Calculations on InRuO4 (space group P21/c) with r2SCAN yield a volume of the unit cell of 140.6 Å³, a number of formula units Z of 2 and a volume per atom of 11.72 Å³.

With PBEsol, we obtain for CuScSrSeTe2 (space group Cmcm, No. 63) a unit cell volume (24 atoms) of 594.7 Å³ and a volume per atom of 24.78 Å³.

Calculations on WMoZrHf3N6 (space group R3, No. 146) with r2SCAN yield a unit cell volume (hexagonal axes) of 408.6 Å³ and a number of formula units Z of 3.

With PET-OMat-S (machine-learned potential), we obtain for Sr5Ca (space group Pmmn) a conventional cell volume of 631.2 Å³, a number of formula units Z of 2 and a volume per atom of 52.60 Å³.